Q: What does HSE give for Li on the Hg site in Cu2HgSnSeS3 in Cm?
A: The charge-state transition level (0/-) referenced to the VBM is 0.05 eV and the charge-state transition level (0/-) under the CBM is 0.57 eV.

Task: estimate the HSE result for Pm on the Sr site in Sr2(NO3)(OH)3 in P-62m (remark: further charges may be stable; 4f levels left out).
Answer: charge-state transition level (+/0) referenced to the VBM 4.09 eV and charge-state transition level (+/0) under the CBM 0.66 eV

Task: estimate the r²SCAN with HSE06 band edges result for Li on the Mg site in MgAu2F8 in P21/c (remark: further charges may be stable).
Answer: charge-state transition level (0/-) referenced to the VBM 1.69 eV and charge-state transition level (0/-) under the CBM 2.49 eV

Task: estimate the HSE result for W on the Nb site in Ca4Nb2O9 in P21/c (site 4e at 0.33 0.51 0.16).
Answer: charge-state transition level (+/0) referenced to the VBM 4.02 eV, charge-state transition level (+/0) under the CBM 0.92 eV, charge-state transition level (0/-) referenced to the VBM 4.67 eV, charge-state transition level (0/-) under the CBM 0.28 eV, charge-state transition level (-/2-) referenced to the VBM 4.78 eV and charge-state transition level (-/2-) under the CBM 0.17 eV